Simulation summary

CsPuIrO$_{6}$ [C2/m, no. 12]; r²SCAN+U; ρλ figure of merit along the worst transport axis: 257 ×10⁻¹⁶ Ω m²; transport spin polarisation: 28 %
Pt$_{5}$AgP$_{2}$ [Immm, no. 71]; r2SCAN meta-GGA; ρλ figure of merit along the worst transport axis: 18.2 ×10⁻¹⁶ Ω m²
ScPd$_{4}$Pt [Cmmm, no. 65]; r2SCAN meta-GGA; ρλ figure of merit along the worst transport axis: 12.2 ×10⁻¹⁶ Ω m²
TaFe$_{2}$Pd [P4/mmm, no. 123]; r2SCAN meta-GGA; ρλ figure of merit along the worst transport axis: 14.8 ×10⁻¹⁶ Ω m²; transport spin polarisation: -57 %
Ti$_{3}$VAl$_{2}$C$_{2}$ [P3m1, no. 156]; r2SCAN meta-GGA; ρλ figure of merit along the worst transport axis: 35.4 ×10⁻¹⁶ Ω m²
MoFeP [P-62m, no. 189]; r2SCAN meta-GGA; ρλ figure of merit along the worst transport axis: 27.4 ×10⁻¹⁶ Ω m²
Sc$_{3}$AuGa$_{5}$ [P-62m, no. 189]; r2SCAN meta-GGA; ρλ figure of merit along the worst transport axis: 27.6 ×10⁻¹⁶ Ω m²
La$_{2}$Au$_{3}$Ga [Imm2, no. 44]; r2SCAN meta-GGA; ρλ figure of merit along the worst transport axis: 19.5 ×10⁻¹⁶ Ω m²
HfZrFe [C2/m]; r2SCAN meta-GGA; ρλ figure of merit along the worst transport axis: 34.6 ×10⁻¹⁶ Ω m²
YSb$_{4}$Te$_{7}$ [P-3m1, no. 164]; r²SCAN+rVV10; ρλ figure of merit along the worst transport axis: 97.9 ×10⁻¹⁶ Ω m²
YScRu [P-62m, no. 189]; r2SCAN meta-GGA; ρλ figure of merit along the worst transport axis: 98.2 ×10⁻¹⁶ Ω m²
Ce$_{2}$S$_{3}$F [Ibam, no. 72]; r2SCAN meta-GGA; ρλ figure of merit along the worst transport axis: 596 ×10⁻¹⁶ Ω m²; transport spin polarisation: 100 %
VAlB$_{4}$ [Immm, no. 71]; r2SCAN meta-GGA; ρλ figure of merit along the worst transport axis: 19.0 ×10⁻¹⁶ Ω m²
CoSnSb [Pmn2$_{1}$, no. 31]; r2SCAN meta-GGA; ρλ figure of merit along the worst transport axis: 26.7 ×10⁻¹⁶ Ω m²
Co$_{2}$NiZnN [P4/mmm, no. 123]; r2SCAN meta-GGA; ρλ figure of merit along the worst transport axis: 20.3 ×10⁻¹⁶ Ω m²; transport spin polarisation: 25 %
ScGeO [P4/nmm, no. 129]; r2SCAN meta-GGA; ρλ figure of merit along the worst transport axis: 452 ×10⁻¹⁶ Ω m²
FeNiPt2 [P4/mmm]; r2SCAN meta-GGA; ρλ figure of merit along the worst transport axis: 12.0 ×10⁻¹⁶ Ω m²; transport spin polarisation: 36 %
Ba$_{2}$Pt$_{4}$InBi$_{3}$ [P-4m2, no. 115]; r²SCAN+rVV10; ρλ figure of merit along the worst transport axis: 49.2 ×10⁻¹⁶ Ω m²
Ca$_{2}$CuIn$_{3}$ [Cm, no. 8]; r2SCAN meta-GGA; ρλ figure of merit along the worst transport axis: 24.3 ×10⁻¹⁶ Ω m²
dicobalt boride [Pnma, no. 62]; r2SCAN meta-GGA; ρλ figure of merit along the worst transport axis: 13.1 ×10⁻¹⁶ Ω m²; transport spin polarisation: 52 %
Zr$_{4}$InN [P2/m, no. 10]; r2SCAN meta-GGA; ρλ figure of merit along the worst transport axis: 38.9 ×10⁻¹⁶ Ω m²
TiNi$_{14}$Zn [P4/mmm, no. 123]; r2SCAN meta-GGA; ρλ figure of merit along the worst transport axis: 14.0 ×10⁻¹⁶ Ω m²; transport spin polarisation: 43 %
Sc$_{5}$Zn$_{2}$Ga$_{5}$ [Immm, no. 71]; r2SCAN meta-GGA; ρλ figure of merit along the worst transport axis: 33.3 ×10⁻¹⁶ Ω m²
ordered YMg$_{0.5}$Zn$_{1.5}$Pt$_{2}$ [P-4m2, no. 115]; r2SCAN meta-GGA; ρλ figure of merit along the worst transport axis: 15.3 ×10⁻¹⁶ Ω m²
TaAuAl [I4mm]; r2SCAN meta-GGA; ρλ figure of merit along the worst transport axis: 22.9 ×10⁻¹⁶ Ω m²
Pt2InGe [Pbcm]; r2SCAN meta-GGA; ρλ figure of merit along the worst transport axis: 16.9 ×10⁻¹⁶ Ω m²
La$_{3}$Rh$_{2}$(CN)$_{2}$N [I4/mmm, no. 139]; r2SCAN meta-GGA; ρλ figure of merit along the worst transport axis: 38.2 ×10⁻¹⁶ Ω m²
YCu2Zn [Pnma]; r2SCAN meta-GGA; ρλ figure of merit along the worst transport axis: 34.5 ×10⁻¹⁶ Ω m²
V$_{2}$Pd$_{6}$Pt [C2/m, no. 12]; r2SCAN meta-GGA; ρλ figure of merit along the worst transport axis: 19.5 ×10⁻¹⁶ Ω m²
Sc$_{4}$Cu$_{3}$Ag [Pmmm, no. 47]; r2SCAN meta-GGA; ρλ figure of merit along the worst transport axis: 10.9 ×10⁻¹⁶ Ω m²
ordered YTe$_{0.5}$Se$_{0.25}$S$_{0.25}$ [P2/m, no. 10]; r²SCAN+rVV10; ρλ figure of merit along the worst transport axis: 90.3 ×10⁻¹⁶ Ω m²
LuNi2Si2 [I4/mmm]; r2SCAN meta-GGA; ρλ figure of merit along the worst transport axis: 11.5 ×10⁻¹⁶ Ω m²